First-principles data

crystal	space group	theory	result
Zn₂PdCa	Pnma	r2SCAN meta-GGA	3d-projected local density of states at the Fermi level per eV per calcium atom 0.50; 4d-projected local density of states at the Fermi level per eV per palladium atom 0.15; 3d-projected local density of states at the Fermi level per eV per zinc atom 0.007
AgNaC₂	P4/mmm	MACE-MPA-0 (machine-learned potential)	isotropic shear modulus μ (Hill approximation) 17.65 GPa; aggregate Young's modulus Y (VRH) 45.61 GPa; single-crystal elastic constant C11 43.33 GPa; single-crystal elastic constant C12 9.22 GPa; single-crystal elastic constant C13 11.40 GPa; single-crystal elastic constant C33 276.9 GPa